Computed values

CuCoGaF6 in P-31c by r²SCAN+U → entropy of lattice vibrations at 50 K 24.3 J/(mol K), entropy of lattice vibrations at 100 K 71.1 J/(mol K), entropy of lattice vibrations at 200 K 162.9 J/(mol K), entropy of lattice vibrations at 298 K 234.0 J/(mol K), entropy of lattice vibrations at 600 K 378.0 J/(mol K), entropy of lattice vibrations at 1000 K 490.5 J/(mol K)
RbH3P2O6 in P-1 by r2SCAN → entropy of lattice vibrations at 50 K 32 J/(mol K), entropy of lattice vibrations at 100 K 79 J/(mol K), entropy of lattice vibrations at 200 K 154 J/(mol K), entropy of lattice vibrations at 298 K 212 J/(mol K), entropy of lattice vibrations at 600 K 349 J/(mol K), entropy of lattice vibrations at 1000 K 476 J/(mol K)
skutterudite CoAs3 in Im-3 by r2SCAN → entropy of lattice vibrations at 50 K 5.2 J/(mol K), entropy of lattice vibrations at 100 K 26.4 J/(mol K), entropy of lattice vibrations at 200 K 72.4 J/(mol K), entropy of lattice vibrations at 298 K 106.8 J/(mol K), entropy of lattice vibrations at 600 K 173.2 J/(mol K), entropy of lattice vibrations at 1000 K 223.2 J/(mol K)
atacamite (Cu2O3H3Cl) by r2SCAN → entropy of lattice vibrations at 50 K 11.7 J/(mol K), entropy of lattice vibrations at 100 K 43.2 J/(mol K), entropy of lattice vibrations at 200 K 103.5 J/(mol K), entropy of lattice vibrations at 298 K 153.9 J/(mol K), entropy of lattice vibrations at 600 K 266.4 J/(mol K), entropy of lattice vibrations at 1000 K 361.8 J/(mol K)
HfZr3O8 in P-1 by r2SCAN → entropy of lattice vibrations at 50 K 8 J/(mol K), entropy of lattice vibrations at 100 K 42 J/(mol K), entropy of lattice vibrations at 200 K 128 J/(mol K), entropy of lattice vibrations at 298 K 209 J/(mol K), entropy of lattice vibrations at 600 K 388 J/(mol K), entropy of lattice vibrations at 1000 K 533 J/(mol K)
TaAu3Te4 in P-43m by r²SCAN+rVV10 → entropy of lattice vibrations at 50 K 84.0 J/(mol K), entropy of lattice vibrations at 100 K 176.0 J/(mol K), entropy of lattice vibrations at 200 K 298.4 J/(mol K), entropy of lattice vibrations at 298 K 375.2 J/(mol K), entropy of lattice vibrations at 600 K 512.0 J/(mol K), entropy of lattice vibrations at 1000 K 613.6 J/(mol K)
CdI2-type CoO2 by r²SCAN+U+rVV10 → entropy of lattice vibrations at 50 K 1.8 J/(mol K), entropy of lattice vibrations at 100 K 6.9 J/(mol K), entropy of lattice vibrations at 200 K 22.2 J/(mol K), entropy of lattice vibrations at 298 K 39.0 J/(mol K), entropy of lattice vibrations at 600 K 80.7 J/(mol K), entropy of lattice vibrations at 1000 K 116.4 J/(mol K)
MoSeCl3 in C2/c by r²SCAN+U+rVV10 → entropy of lattice vibrations at 50 K 21.5 J/(mol K), entropy of lattice vibrations at 100 K 58.0 J/(mol K), entropy of lattice vibrations at 200 K 120.5 J/(mol K), entropy of lattice vibrations at 298 K 164.5 J/(mol K), entropy of lattice vibrations at 600 K 248.0 J/(mol K), entropy of lattice vibrations at 1000 K 311.0 J/(mol K)
CuNO3 in R-3c by r2SCAN → entropy of lattice vibrations at 50 K 10.0 J/(mol K), entropy of lattice vibrations at 100 K 34.0 J/(mol K), entropy of lattice vibrations at 200 K 75.0 J/(mol K), entropy of lattice vibrations at 298 K 106.0 J/(mol K), entropy of lattice vibrations at 600 K 173.5 J/(mol K), entropy of lattice vibrations at 1000 K 231.0 J/(mol K)
AlSr2O4 in I4/mmm by r2SCAN → entropy of lattice vibrations at 50 K 7.7 J/(mol K), entropy of lattice vibrations at 100 K 35.0 J/(mol K), entropy of lattice vibrations at 200 K 98.0 J/(mol K), entropy of lattice vibrations at 298 K 151.2 J/(mol K), entropy of lattice vibrations at 600 K 260.4 J/(mol K), entropy of lattice vibrations at 1000 K 346.5 J/(mol K)
Mg2NiO4 in Imma by r²SCAN+U → entropy of lattice vibrations at 50 K 2.1 J/(mol K), entropy of lattice vibrations at 100 K 12.6 J/(mol K), entropy of lattice vibrations at 200 K 51.1 J/(mol K), entropy of lattice vibrations at 298 K 93.1 J/(mol K), entropy of lattice vibrations at 600 K 193.2 J/(mol K), entropy of lattice vibrations at 1000 K 277.2 J/(mol K)
Zn2MoO7Te in P21 by r2SCAN → entropy of lattice vibrations at 50 K 28 J/(mol K), entropy of lattice vibrations at 100 K 81 J/(mol K), entropy of lattice vibrations at 200 K 180 J/(mol K), entropy of lattice vibrations at 298 K 257 J/(mol K), entropy of lattice vibrations at 600 K 421 J/(mol K), entropy of lattice vibrations at 1000 K 554 J/(mol K)
Bi4PbTe7 in P-3m1 by r²SCAN+rVV10 → entropy of lattice vibrations at 50 K 136 J/(mol K), entropy of lattice vibrations at 100 K 299 J/(mol K), entropy of lattice vibrations at 200 K 492 J/(mol K), entropy of lattice vibrations at 298 K 610 J/(mol K), entropy of lattice vibrations at 600 K 817 J/(mol K), entropy of lattice vibrations at 1000 K 970 J/(mol K) [expt.: standard entropy 655 J/(mol K) (298 K)]
Te2O3F2 in P-1 by r²SCAN+rVV10 → entropy of lattice vibrations at 50 K 16.8 J/(mol K), entropy of lattice vibrations at 100 K 50.4 J/(mol K), entropy of lattice vibrations at 200 K 114.1 J/(mol K), entropy of lattice vibrations at 298 K 165.2 J/(mol K), entropy of lattice vibrations at 600 K 272.3 J/(mol K), entropy of lattice vibrations at 1000 K 358.4 J/(mol K)
Cs2SiS3 in C2/m by r²SCAN+rVV10 → entropy of lattice vibrations at 50 K 48.6 J/(mol K), entropy of lattice vibrations at 100 K 102.6 J/(mol K), entropy of lattice vibrations at 200 K 177.6 J/(mol K), entropy of lattice vibrations at 298 K 229.2 J/(mol K), entropy of lattice vibrations at 600 K 327.6 J/(mol K), entropy of lattice vibrations at 1000 K 402.6 J/(mol K)
La2YScS6 in P21/c by r2SCAN → entropy of lattice vibrations at 50 K 35 J/(mol K), entropy of lattice vibrations at 100 K 105 J/(mol K), entropy of lattice vibrations at 200 K 231 J/(mol K), entropy of lattice vibrations at 298 K 319 J/(mol K), entropy of lattice vibrations at 600 K 486 J/(mol K), entropy of lattice vibrations at 1000 K 612 J/(mol K)